Computed values

According to PBE, KNpO2(PO4) [P4/nmm, #129] has a cell volume (18 atoms) of 341.1 Å³ and a volume per atom of 18.95 Å³.

At the r2SCAN level, HfZrV2Ge2 [I4mm, #107] shows a cell volume (12 atoms) of 199.9 Å³ and a volume per atom of 16.65 Å³.

According to SevenNet-0 (machine-learned potential), In5C3As [P6_3mc, #186] has a cell volume (Z = 2) of 344.5 Å³.

At the r²SCAN+rVV10 level, SrAu2SnSe4 [I222, #23] shows a cell volume (16 atoms) of 442.7 Å³.

At the PET-OMat-S (machine-learned potential) level, CaCuSb2 [P4/nmm, #129] shows a cell volume (8 atoms) of 191.9 Å³.

At the r²SCAN+D4 level, Ta2O3Cl4 [C2/m] shows a cell volume (36 atoms) of 773.3 Å³.

According to r²SCAN+rVV10, LuMnInSe3 [Cmcm, #63] has a cell volume (Z = 4) of 613.0 Å³.

According to PBEsol, Ca3ZnTa4N4O8 [P-42m, #111] has a cell volume (20 atoms) of 237.6 Å³.

At the MACE-MPA-0 (machine-learned potential) level, WSn2 [P6_222, #180] shows a cell volume of 173.9 Å³ and a number of atoms in the cell of 9.

According to r2SCAN, SrGa4O7 [C2/c, #15] has a cell volume of 683.0 Å³ and a number of formula units Z of 4.

According to r2SCAN, WMoSi2 [Imm2, #44] has a cell volume of 118.4 Å³ and a number of formula units Z of 2.

According to r2SCAN, TaTi3C2Si2 [Pmm2] has a cell volume (Z = 1) of 110.5 Å³.

At the r2SCAN level, MgBe2O3 [Cmc21] shows a cell volume of 196.1 Å³ and a number of atoms in the cell of 24.

According to PBEsol, Ga2NAs [P3m1, #156] has a cell volume (12 atoms) of 199.4 Å³.

At the r²SCAN+rVV10 level, Mg3SeO6 [R-3, #148] shows a cell volume (hexagonal axes) of 605.8 Å³ and a number of atoms in the cell of 60.

At the PET-OMat-S (machine-learned potential) level, ScZrSnC [P-3m1, #164] shows a cell volume of 146.3 Å³ and a number of formula units Z of 2.

At the r2SCAN level, HfNbSi2 [R-3m, #166] shows a cell volume (hexagonal axes) of 215.0 Å³ and a number of formula units Z of 3.

At the r²SCAN+rVV10 level, Rb3Al2AsSe3 [Pnma, #62] shows a cell volume (36 atoms) of 1118 Å³.

At the PET-OMAD-S (machine-learned potential) level, Ba3Zn2Cd [P-3m1, #164] shows a cell volume (Z = 1) of 199.9 Å³.

According to r2SCAN, Ba6Lu4O10(O2)3 [P-1] has a cell volume of 429.5 Å³ and a number of formula units Z of 1.

According to r2SCAN, RaYCuSe3 [Cmcm] has a cell volume of 644.2 Å³ and a number of formula units Z of 4.

According to r2SCAN, Nb2GeB2 [Pmmn] has a cell volume (Z = 2) of 120.9 Å³.

At the PET-OMat-S (machine-learned potential) level, BiMn2SbO6 [Cm, #8] shows a cell volume of 270.1 Å³ and a number of atoms in the cell of 20.

At the HSE06 level, Sc4RuAg3 [P4/mmm, #123] shows a cell volume (Z = 1) of 153.2 Å³.